Simulation summary

Crystal & Symmetry & Method & Remark & Net magnetic moment [μB per formula unit] \\
\hline
nickel silver germanide (Ni$_4$Ag$_4$Ge) & I4/mmm & BLYP & another spin order may be lower & 0.82 \\
BaCo2Si2O7 & C2/c & r2SCAN+U & - & 0.00 \\
copper osmium oxide (CuOsO$_4$) & P2/c & r2SCAN meta-GGA & - & 1.0 \\
intermetallic HoMn$_6$Sn$_6$ & P6/mmm & r2SCAN meta-GGA & 4f moments left out; the magnetic order is undecided & 0.00 \\